First-principles data

## C8H8AgF3N4O3S (P-1, triclinic)
r2SCAN+rVV10 results
CBM effective mass: 19.00 mₑ